* triclinic RhPS4 (space group P-1, No. 2), holes: HSE06 with spin–orbit coupling absolute Seebeck coefficient S(T = 600 K) at doping level N = 1e+18 cm⁻³ 738 μV/K, absolute Seebeck coefficient S(T = 600 K) at doping level N = 1e+19 cm⁻³ 539 μV/K, absolute Seebeck coefficient S(T = 600 K) at doping level N = 1e+20 cm⁻³ 342 μV/K, absolute Seebeck coefficient S(T = 600 K) at doping level N = 1e+21 cm⁻³ 155 μV/K
* monoclinic ReO2F3 (space group P2_1/c, No. 14), holes: r2SCAN with spin–orbit coupling (remark: The holes are so heavy that they may hop rather than move in bands, which the calculation assumes) absolute Seebeck coefficient S(T = 600 K) at doping level N = 1e+18 cm⁻³ 871 μV/K, absolute Seebeck coefficient S(T = 600 K) at doping level N = 1e+19 cm⁻³ 673 μV/K, absolute Seebeck coefficient S(T = 600 K) at doping level N = 1e+20 cm⁻³ 474 μV/K, absolute Seebeck coefficient S(T = 600 K) at doping level N = 1e+21 cm⁻³ 276 μV/K
* alpha-Nb2C (space group Pnma, No. 62), electrons: r2SCAN with spin–orbit coupling (remark: The undoped crystal's own electrons and holes change the coefficient by 10 μV/K or more up to 10²¹ per cm³ at 300 K, up to 10²¹ at 600 K and up to 10²¹ at 900 K, and the second set's often at heavier doping and lower temperature too. Those values hang on the overlap, and on giving electrons and holes the same relaxation time. r2SCAN can close a real gap) absolute Seebeck coefficient S(T = 600 K) at doping level N = 1e+18 cm⁻³ -45 μV/K, absolute Seebeck coefficient S(T = 600 K) at doping level N = 1e+19 cm⁻³ -45 μV/K, absolute Seebeck coefficient S(T = 600 K) at doping level N = 1e+20 cm⁻³ -46 μV/K, absolute Seebeck coefficient S(T = 600 K) at doping level N = 1e+21 cm⁻³ -46 μV/K
* orthorhombic BaGa2Te4 (space group Cccm, No. 66), holes: HSE06 with spin–orbit coupling absolute Seebeck coefficient S(T = 600 K) at doping level N = 1e+18 cm⁻³ 594 μV/K, absolute Seebeck coefficient S(T = 600 K) at doping level N = 1e+19 cm⁻³ 398 μV/K, absolute Seebeck coefficient S(T = 600 K) at doping level N = 1e+20 cm⁻³ 216 μV/K, absolute Seebeck coefficient S(T = 600 K) at doping level N = 1e+21 cm⁻³ 77 μV/K
* kesterite Ag2ZnGeS4, holes: HSE06 with spin–orbit coupling absolute Seebeck coefficient S(T = 600 K) at doping level N = 1e+18 cm⁻³ 722 μV/K, absolute Seebeck coefficient S(T = 600 K) at doping level N = 1e+19 cm⁻³ 524 μV/K, absolute Seebeck coefficient S(T = 600 K) at doping level N = 1e+20 cm⁻³ 331 μV/K, absolute Seebeck coefficient S(T = 600 K) at doping level N = 1e+21 cm⁻³ 159 μV/K
* monoclinic Rb5SiO4(OH) (space group C2/m, No. 12), electrons: r2SCAN with spin–orbit coupling absolute Seebeck coefficient S(T = 600 K) at doping level N = 1e+18 cm⁻³ -486 μV/K, absolute Seebeck coefficient S(T = 600 K) at doping level N = 1e+19 cm⁻³ -291 μV/K, absolute Seebeck coefficient S(T = 600 K) at doping level N = 1e+20 cm⁻³ -118 μV/K
* rhombohedral BiSb3Te6 (space group R-3m, No. 166), holes: r2SCAN with spin–orbit coupling (remark: The undoped crystal's own electrons and holes change the coefficient by 10 μV/K or more up to 10¹⁸ per cm³ at 300 K, up to 10¹⁹ at 600 K and up to 10²⁰ at 900 K, and the second set's often at heavier doping and lower temperature too. Those values hang on the gap, and on giving electrons and holes the same relaxation time. r2SCAN usually makes a gap too narrow. HSE06 gives these bands a gap of 0.14 eV) absolute Seebeck coefficient S(T = 600 K) at doping level N = 1e+18 cm⁻³ 68 μV/K, absolute Seebeck coefficient S(T = 600 K) at doping level N = 1e+19 cm⁻³ 140 μV/K, absolute Seebeck coefficient S(T = 600 K) at doping level N = 1e+20 cm⁻³ 180 μV/K, absolute Seebeck coefficient S(T = 600 K) at doping level N = 1e+21 cm⁻³ 52 μV/K
* orthorhombic Sr2MgBiSb (space group Cmc2_1, No. 36), holes: HSE06 with spin–orbit coupling absolute Seebeck coefficient S(T = 600 K) at doping level N = 1e+18 cm⁻³ 555 μV/K, absolute Seebeck coefficient S(T = 600 K) at doping level N = 1e+19 cm⁻³ 359 μV/K, absolute Seebeck coefficient S(T = 600 K) at doping level N = 1e+20 cm⁻³ 175 μV/K, absolute Seebeck coefficient S(T = 600 K) at doping level N = 1e+21 cm⁻³ 40 μV/K
* BiInO2 (space group P63/mmc), electrons: r2SCAN with spin–orbit coupling (remark: The undoped crystal's own electrons and holes change the coefficient by 10 μV/K or more up to 10²¹ per cm³ at 300 K, up to 10²¹ at 600 K and up to 10²¹ at 900 K, and the second set's often at heavier doping and lower temperature too. Those values, of which some even have their sign reversed, hang on the overlap, and on giving electrons and holes the same relaxation time. r2SCAN can close a real gap) absolute Seebeck coefficient S(T = 600 K) at doping level N = 1e+18 cm⁻³ 1 μV/K, absolute Seebeck coefficient S(T = 600 K) at doping level N = 1e+19 cm⁻³ 1 μV/K, absolute Seebeck coefficient S(T = 600 K) at doping level N = 1e+20 cm⁻³ 1 μV/K, absolute Seebeck coefficient S(T = 600 K) at doping level N = 1e+21 cm⁻³ 3 μV/K
* HfS2 (space group R-3m), holes: HSE06 with spin–orbit coupling absolute Seebeck coefficient S(T = 600 K) at doping level N = 1e+18 cm⁻³ 671 μV/K, absolute Seebeck coefficient S(T = 600 K) at doping level N = 1e+19 cm⁻³ 472 μV/K, absolute Seebeck coefficient S(T = 600 K) at doping level N = 1e+20 cm⁻³ 275 μV/K, absolute Seebeck coefficient S(T = 600 K) at doping level N = 1e+21 cm⁻³ 98 μV/K
* trigonal AgScMo2O8 (space group P-3m1, No. 164), electrons: HSE06 with spin–orbit coupling absolute Seebeck coefficient S(T = 600 K) at doping level N = 1e+18 cm⁻³ -792 μV/K, absolute Seebeck coefficient S(T = 600 K) at doping level N = 1e+19 cm⁻³ -594 μV/K, absolute Seebeck coefficient S(T = 600 K) at doping level N = 1e+20 cm⁻³ -396 μV/K, absolute Seebeck coefficient S(T = 600 K) at doping level N = 1e+21 cm⁻³ -201 μV/K
* orthorhombic ordered Mg0.75Zn0.25O (space group Cmmm, No. 65), electrons: HSE06 with spin–orbit coupling absolute Seebeck coefficient S(T = 600 K) at doping level N = 1e+18 cm⁻³ -439 μV/K, absolute Seebeck coefficient S(T = 600 K) at doping level N = 1e+19 cm⁻³ -246 μV/K, absolute Seebeck coefficient S(T = 600 K) at doping level N = 1e+20 cm⁻³ -89 μV/K